Simulation summary

Compound, Space group, System, measured, Method, Remark, Result
WSi, P213, -, -, DFT-r2SCAN, -, volume 14 Å³ per atom
BaSn₂VF₈, "P-1, triclinic", -, -, r2SCAN+U, -, electron mass (at 8° from the normal to the ab plane) 0.36 m_e; electron mass (at 8° from [1−10]) 1.6 m_e; electron mass (at 13° from [110]) 2.5 m_e
C₆PF₁₅, "R-3, rhombohedral", -, -, DFT-HSE06, -, theoretical least direct gap 6.30 eV; theoretical band gap with spin-orbit coupling 6.30 eV
Ag2HgGeS4, Pc, -, Ag2HgGeS4 (orthorhombic): density = 5.629 g/cm³ (X-ray density), DFT-r2SCAN, -, density 5.53 g/cm³; energy above competing phases -9 meV/atom; cohesive energy 3.04 eV/atom
Cs₂RbBiTe₃, "P2₁3, cubic", (2 0 1) facet, -, r2SCAN+rVV10, -, surface energy 0.3 J/m²
melanothallite (Cu₂OCl₂), -, -, -, r2SCAN+U, -, Curie Weiss temperature -18 K
bismuth(III) selenite, "P2₁/c, monoclinic", interstitial Li, -, r2SCAN with HSE06 band edges, further charges may be stable, unpaired electrons (charge +1) 0.00; unpaired electrons (charge 0) 1
CoNi3Si8, P4/mmm, -, -, DFT-r2SCAN, -, volume 13 Å³ per atom
PdSnSe₄, "C2/m, monoclinic", valence-band holes, -, r2SCAN + SOC, "The undoped crystal's own electrons and holes change the coefficient by 10 μV/K or more up to 10¹⁹ per cm³ at 300 K, up to 10¹⁹ at 600 K and up to 10²⁰ at 900 K, and the second set's often at heavier doping and lower temperature too. Those values, of which some even have their sign reversed, hang on the gap, and on giving electrons and holes the same relaxation time. r2SCAN usually makes a gap too narrow. HSE06 gives these bands a gap of 0.32 eV", Seebeck coefficient at 900 K (doping 1e+18 per cm³) -13 μV/K; Seebeck coefficient at 900 K (doping 1e+19 per cm³) 2 μV/K; Seebeck coefficient at 900 K (doping 1e+20 per cm³) 91 μV/K; Seebeck coefficient at 900 K (doping 1e+21 per cm³) 70 μV/K
Pd₂Ga₃, "C2/m, monoclinic", -, -, SevenNet-l3i5 (machine-learned potential), -, volume 17 Å³ per atom
PbGeSi, "P-3m1, trigonal", "biaxial ε∥ = +2.4%, (0001) plane", -, DFT-r2SCAN, -, "density of states within about 0.2 eV of the Fermi level 0.474 states/eV per atom; mean in-plane stress, positive in tension 1.694 GPa"
InGeTe2, R-3m, "+3% biaxial strain in the (0001) plane, other dimensions held", -, DFT-PBEsol, -, lowest optical phonon at the zone centre (negative if imaginary) 33.32 cm⁻¹
La₂LuS₃, "P-3m1, trigonal", -, -, DFT-r2SCAN, -, "electrons per atom (filled shells, La 5d) 2.1; electrons per atom (filled shells, La 4f) 0.2; band centre from the Fermi level (filled shells, La 4f) -2.36 eV; electrons per atom (filled shells, Lu 5d) 2.1; electrons per atom (filled shells, Lu 4f) 14; band centre from the Fermi level (filled shells, Lu 4f) -6.25 eV"
CsNH2SO3, P21/c, -, -, DFT-r2SCAN, -, elastic constant (C44) 6.5 GPa; elastic constant (C55) 8.2 GPa; elastic constant (C66) 10.6 GPa; elastic constant (C15) 1.1 GPa; elastic constant (C25) -1.1 GPa; elastic constant (C35) 0.2 GPa
La₂Ni₄GaSb₃, "P-4m2, tetragonal", -, -, DFT-r2SCAN, -, colour CIELAB (L*) 73; colour CIELAB (a*) -1; colour CIELAB (b*) 6; colour CIELAB (C*) 7
Mg5In2, Ibam, -, -, DFT-r2SCAN, -, field gradient Vzz (In) -2.40 ×10²¹ V/m²; field gradient's asymmetry (In) 0.42; quadrupole coupling size (In) 44.8 MHz; highest NQR line (In) 7.36 MHz